Calculated properties

formula & symmetry & method & result \\
\hline
rhombohedral cerium scandium borate & R32 & r2SCAN+U & energy above hull (E$_{hull}$) 0.0 meV per atom; crystal density 3.82 g/cm^3 \\
CuAu-ordered GaAlAs2 & P-4m2 & r²SCAN & optical dielectric constant calculated with r2SCAN 9.73 \\
cubic Ta$_{4}$Co$_{2}$N & Fd$\bar{3}$m & r²SCAN & number of electrons in occupied 5d states per Ta atom 3.9; E$_{F}$-referenced center of mass of the occupied Ta 5d partial DOS -2.79 eV; number of electrons in occupied 3d states per Co atom 7.8; E$_{F}$-referenced center of mass of the occupied Co 3d partial DOS -2.42 eV; number of electrons in occupied 2p states per N atom 4.1; E$_{F}$-referenced center of mass of the occupied N 2p partial DOS -6.54 eV \\
CuNi3Se8 & C2/m & r²SCAN & absorptive part of the interband relative permittivity at 3 eV 9.1; absorptive part of the interband relative permittivity at 5 eV 3.7 \\